First-principles data

Calculations on ZnGaAlTe4 (space group I-4) with r²SCAN shifted to the HSE06 gap + SOC yield an ordinary index n$_{o}$ at 589 nm (E ⊥ c) of 3.24 and a refractive index at 589 nm for light polarized along c of 3.32.
Calculations on LaRuAl$_{3}$ (space group Pm$\bar{3}$m, no. 221) with MACE-MPA-0 (machine-learned potential) yield a ΔE$_{f}$ of -0.5 eV/atom.
Calculations on In$_{2}$GeF$_{6}$ (space group P$\bar{3}$m1, no. 164) with r²SCAN yield a distance to the convex hull of 163 meV atom⁻¹, a cohesive energy (E$_{coh}$) of 3.88 eV/atom and a crystal density of 4.84 g cm⁻³.
Calculations on Er$_{3}$Si$_{5}$ on Si(001), with Hf segregated at the interface with r²SCAN with HSE06 band edges (remark: this method failed its lab check; 4f levels left out) yield a Schottky barrier to the conduction band of 0.17 eV and a Schottky barrier to the valence band of 0.95 eV.
With r²SCAN, we obtain for LaB$_{2}$O$_{4}$F (space group Pbca, no. 61) an average atomic basin volume of lanthanum from Bader analysis of 17.5 Å3, an average atomic basin volume of boron from Bader analysis of 1.6 Å3, an average atomic basin volume of oxygen from Bader analysis of 15.3 Å3 and an average atomic basin volume of fluorine from Bader analysis of 13.9 Å3.
With r²SCAN, we obtain for NbMnNiIr (space group Pmmm, no. 47) an ε$_{2}$^inter(3 eV) of 24 and an ε$_{2}$^inter(5 eV) of 9.8.
With r²SCAN+rVV10, we obtain for the (10$\bar{1}$0) WC-type ruthenium monoboride surface a surface formation energy of 3.1 J m-2.
Calculations on HfZr$_{6}$In (space group Cmmm, no. 65) (Cmmm order) with HSE06 (remark: doubtful: it includes the strain energy of another functional's geometry) yield a ΔE relative to the P4/mmm configuration of 15.65 meV atom⁻¹.
With LDA, we obtain for MgInNO (space group Pmc21) a frequency of the lowest Γ-point optical mode (negative values denote imaginary frequencies) of 75.62 cm-1.
Calculations on tetragonal spinel zinc manganese oxide (at 300 K) with r²SCAN+U yield a median heat-carrier MFP of 120 nm, a median velocity of the phonons responsible for heat conduction of 3.3 km s⁻¹ and a τ$_{median}$ of heat-conducting phonons of 26 ps.
With SevenNet-0 (machine-learned potential), we obtain for TaMoRh$_{6}$ (space group P$\bar{6}$m2, no. 187) a frequency of the lowest Γ-point optical mode (negative values denote imaginary frequencies) of 59.85 cm-1.
With BEEF-vdW, we obtain for CoNiCl$_{6}$ (space group R$\bar{3}$m, no. 166) (remark: doubtful: it includes the strain energy of another functional's geometry) a ΔE$_{f}$ of -0.6 eV/atom.
With r²SCAN, we obtain for La$_{3}$Pt$_{5}$Al$_{6}$ (space group Pmmn, no. 59) an electronic density of states at the Fermi level N(E$_{F}$) of 0.53 per eV per atom.
With r²SCAN with HSE06 band edges, we obtain for F incorporated on the S sublattice (F$_{\mathrm{S}}$) in ordered Ge$_{0.5}$Si$_{0.5}$S$_{2}$ (space group I$\bar{4}$, no. 82) a ZPL (e⁻ capture at q = +1) of 1.84 eV, a relaxation energy E$_{rel}$ (electron capture, initial charge +1) of 0.87 eV, an average vibrational quantum for electron capture by a centre of charge +1 of 28 meV, a classical ΔE$_{b}$ for nonradiative electron capture at charge +1 of 0.27 eV, a luminescence band maximum for radiative capture of an electron by the defect with charge +1 of 0.97 eV and a luminescence band width at room temperature for capture of an electron by the defect with charge +1 of 0.52 eV.
With r²SCAN, we obtain for AgAl$_{2}$ (space group Pmmn, no. 59) a ρλ along the worst axis of 10.9 ×10⁻¹⁶ Ω m².
With r²SCAN, we obtain for the (001) monoclinic gallia surface (O-terminated, with Ga beneath) a Δz of surface O (positive away from the slab center) of -0.11 Å.
With r²SCAN, we obtain for Ta$_{4}$FeGa (space group P4/mcc, no. 124) a largest local spin moment inside an integration sphere of 1.68 Bohr magnetons.
Calculations on Ti2Mn2Ir2GaSi (space group P-4m2) with r²SCAN yield an electric field gradient (EFG) V$_{zz}$ at manganese nuclei of 6.91 ×10²¹ V/m², a Mn quadrupolar asymmetry parameter η$_{Q}$ of 0.38, an absolute value of eQV_zz/h at the manganese nucleus of 55.1 MHz, a maximum manganese nuclear quadrupole resonance (NQR) frequency of 16.1 MHz, an electric field gradient (EFG) V$_{zz}$ at gallium nuclei of -0.93 ×10²¹ V/m² and a Ga quadrupolar asymmetry parameter η$_{Q}$ of 0.24.
Calculations on Hf5Ru4Cu (space group P4/mmm) with r²SCAN yield an unscreened Drude plasma energy of 3.81 eV, a lowest principal unscreened plasma frequency of 2.91 eV, a ħω of the lowest plasmon of 12.99 eV, a solar energy absorption of an opaque layer of 47 %, a fraction of daylight transmitted by a 10-nm-thick film of 23 % and a spectral width of the hyperbolic regime of 0.00 eV.
Calculations on P-3m1 MgBr2(0001) on F-43m GaN(100) with r²SCAN+rVV10 yield a separation work of 0.299 J m-2, a shortest film–substrate distance of 2.89 Å and a dipole potential step across the interface of -0.797 eV.
Calculations on ThOs2 (space group Fd-3m) with r²SCAN yield a plasma frequency ω$_{p}$ of 2.74 eV, a root-mean-square Fermi velocity of 2.52 ×10⁵ m/s and a ρλ of 18.8 ×10⁻¹⁶ Ω m².
With r²SCAN, we obtain for ScTi4Se8 (space group C2) an electric field gradient (EFG) V$_{zz}$ at scandium nuclei of -0.22 ×10²¹ V/m², a Sc quadrupolar asymmetry parameter η$_{Q}$ of 0.03, an absolute value of eQV_zz/h at the scandium nucleus of 1.19 MHz and a maximum scandium nuclear quadrupole resonance (NQR) frequency of 0.254 MHz.
With r²SCAN+rVV10, we obtain for RbTlAgCl$_{6}$ (space group C2, no. 5) a m*$_{h}$,b of 18 m₀ and a hole mass m$_{h}$ at 19 degrees from [101] of 27 m₀.
Calculations on Ag vacancy hopping in silver(I) phosphate (Ag$_{3}$PO$_{4}$) (space group P$\bar{4}$3n, no. 218) (ion charge: 1, path: the easiest) with r²SCAN on a learned potential's paths yield an E$_{m}$ of 0.08 eV.
With r²SCAN, we obtain for Na$_{3}$SrB$_{5}$O$_{10}$ (space group P$\bar{1}$, no. 2) a G of 22.9 GPa, an E of 60.4 GPa, a Poisson ratio of 0.32, a crystal density of 2.78 g cm⁻³, a bulk modulus of elasticity of 52.2 GPa and a universal anisotropy index (5G_V/G$_{R}$ + K$_{V}$/K$_{R}$ − 6) of 2.3.
Calculations on Cl incorporated on the O sublattice (Cl$_{\mathrm{O}}$) in fluoborite (Mg$_{3}$(BO$_{3}$)F$_{3}$) with r²SCAN with HSE06 band edges yield a zero-phonon line for hole capture in charge state -1 of 5.26 eV, a Franck-Condon shift d$_{FC}$ for capture of a hole by a center of charge -1 of 2.23 eV, an average phonon energy ⟨ħω⟩ for hole trapping at a defect of charge -1 of 100 meV, a Huang–Rhys factor (lower bound) for hole capture in the -1 charge state of 22.2, a crossing-point barrier for nonradiative multiphonon hole capture by the center in charge state -1 of 1.03 eV and a luminescence band maximum for radiative capture of a hole by the defect with charge -1 of 3.03 eV.
Calculations on the (11$\bar{2}$0) BaSrMgPd surface (space group R3m, no. 160) (9.1 Å film) with PBEsol yield a surface formation energy of 0.5 J m-2.
With r²SCAN + SOC, we obtain for barium orthoborate (Ba$_{3}$(BO$_{3}$)$_{2}$) (space group C2/m, no. 12) a VB spin splitting of 0.00 meV, a spin-splitting parameter α of the valence band of 0.00 eV Å, a spin splitting of the conduction band of 0.00 meV and a linear spin-splitting coefficient of the conduction band of 0.00 eV Å.
With HSE06, we obtain for Ag$_{2}$PbInBr$_{8}$ (space group P2/m, no. 10) a size of the largest magnetic moment inside any bromine atomic sphere of 0.17 Bohr magnetons and a size of the largest magnetic moment inside any silver atomic sphere of 0.12 Bohr magnetons.
Calculations on SnPo (space group Fm$\bar{3}$m, no. 225) with r²SCAN+rVV10 yield a cell volume per atom of 34 A^3/atom.
Calculations on Cs2RbMg3H9 (space group R-3m) (-2% uniaxial strain along [11-20]) with SevenNet-0 (machine-learned potential) yield a frequency of the lowest Γ-point optical mode (negative values denote imaginary frequencies) of 51.76 cm-1.
Calculations on YFeBC (space group Pmc2$_{1}$, no. 26) with r²SCAN yield a largest atom-resolved magnetic moment of 2.11 Bohr magnetons, a μ_0M_s of 0.46 T, an unsigned degree of spin polarisation at E$_{F}$ of 3 % and an E(lowest non-FM order) − E(FM) of 21 meV per magnetic atom.